First-principles data

When Bi1 Na1 O3 (space group R3̄c) is calculated with DFT-HSE06, the conventional cell volume (hexagonal axes, Z = 12) is 877.8 Å³.

When Ca3 I12 Li1 Na1 Rb2 Sr1 (space group C2) is calculated with r2SCAN+rVV10, the conventional cell volume is 3469 Å³ and the number of formula units Z is 4.

When Ga2BiAsO8 (space group Cmmm) is calculated with r2SCAN+D4, the conventional cell volume is 251.5 Å³ and the number of atoms in the cell is 24.

We ran r2SCAN+rVV10 on Cu2ZnHfTe4 (space group P-42m) and found that its conventional cell volume is 218.0 Å³ and its number of atoms in the cell is 8.

We ran DFT-r2SCAN on Ni7 Zr1 (space group P6̄m2) and found that its conventional cell volume is 93.59 Å³ and its number of formula units Z is 1.

When O2 Ta1 (space group I4₁/a) is calculated with DFT-r2SCAN, the conventional cell volume (96 atoms) is 1124 Å³ and the volume per atom is 11.71 Å³.

When Hf1 N3 Ti2 (space group P2/m) is calculated with DFT-PBEsol, the conventional cell volume is 120.8 Å³ and the number of formula units Z is 2.

We ran DFT-r2SCAN on N2 P1 Sn1 Zr4 (space group P6̄m2) and found that its conventional cell volume is 130.4 Å³ and its number of formula units Z is 1.

When Pt1 Rh3 Sr2 (space group R3̄m) is calculated with r2SCAN+SOC, the conventional cell volume (hexagonal axes) is 344.4 Å³, the number of formula units Z is 3 and the volume per atom is 19.13 Å³.

We ran DFT-PBEsol on Ge2 Mo1 (space group P6₂22) and found that its conventional cell volume (Z = 3) is 133.5 Å³ and its volume per atom is 14.84 Å³.

We ran DFT-r2SCAN on Li10Hf2MoN8 (space group P21/m) and found that its conventional cell volume (42 atoms) is 413.3 Å³.

We ran DFT-r2SCAN on PdPtBe (space group P4/mmm) and found that its conventional cell volume (12 atoms) is 150.5 Å³ and its volume per atom is 12.54 Å³.

When Al5 As4 Ga3 P4 (space group P1) is calculated with DFT-PBEsol, the conventional cell volume is 276.5 Å³, the number of atoms in the cell is 16 and the volume per atom is 17.28 Å³.

We ran MEAM (force field) on Co15 Fe1 Ni4 (space group P4/mmm) and found that its conventional cell volume (Z = 1) is 221.4 Å³.

We ran DFT-PBE on Co2NCl (space group P-4m2) and found that its conventional cell volume (Z = 1) is 51.67 Å³.

When Be2 Ca1 Ge2 (space group P4/nmm) is calculated with WC, the conventional cell volume is 156.1 Å³ and the number of formula units Z is 2.

When Ag6 Au3 Bi1 Sn2 (space group P3m1) is calculated with PET-OMat-S (machine-learned potential), the conventional cell volume (Z = 1) is 245.1 Å³ and the volume per atom is 20.43 Å³.

When I2 Te1 (space group P4₂/mnm) is calculated with MACE-MPA-0+D3(BJ) (machine-learned potential), the conventional cell volume is 284.1 Å³ and the number of atoms in the cell is 6.

We ran DFT-PBEsol on Hf1 Mo3 (space group Immm) and found that its conventional cell volume is 131.0 Å³ and its number of atoms in the cell is 8.

When NaMg(HCO2)3 (space group P213) is calculated with DFT-r2SCAN, the conventional cell volume is 731.9 Å³ and the number of formula units Z is 4.

When Pd2 Th1 Y1 (space group Pmc2₁) is calculated with DFT-r2SCAN, the conventional cell volume is 187.0 Å³, the number of atoms in the cell is 8 and the volume per atom is 23.37 Å³.

We ran MACE-MPA-0 (machine-learned potential) on O4 Si1 Ti1 (space group P321) and found that its conventional cell volume (12 atoms) is 228.4 Å³ and its volume per atom is 19.03 Å³.

When Ag4 Au1 Zn4 (space group I4/mmm) is calculated with SevenNet-0 (machine-learned potential), the conventional cell volume is 297.9 Å³ and the number of formula units Z is 2.

When L12-ordered Mn₃Ir is calculated with DFT-r2SCAN, the conventional cell volume is 55.60 Å³ and the number of atoms in the cell is 4.

We ran DFT-PBEsol on O1 Zn1 (space group P6₃/m) and found that its conventional cell volume is 170.4 Å³ and its number of atoms in the cell is 12.

When B3 Cu1 S4 (space group C2/m) is calculated with DFT-r2SCAN, the conventional cell volume is 459.8 Å³ and the number of atoms in the cell is 32.

We ran DFT-r2SCAN on Cu1 Ge1 P1 Se1 (space group R3m) and found that its conventional cell volume (hexagonal axes, Z = 3) is 244.0 Å³.

We ran rVV10 on O1 Sn1 (space group Pmn2₁) and found that its conventional cell volume is 78.38 Å³ and its number of formula units Z is 2.

We ran DFT-HSE06 on GaAl3O6 (space group R3) and found that its conventional cell volume (hexagonal axes) is 262.2 Å³ and its number of formula units Z is 3.

We ran rev-vdW-DF2 on Mo3 S8 W1 (space group Imm2) and found that its conventional cell volume is 429.1 Å³ and its number of formula units Z is 2.

When BPN2F2 (space group Pc) is calculated with optB86b-vdW, the conventional cell volume is 130.8 Å³ and the number of atoms in the cell is 12.

We ran DFT-PBEsol on Al3 In1 O6 (space group R3̄) and found that its conventional cell volume (hexagonal axes) is 303.5 Å³ and its number of formula units Z is 3.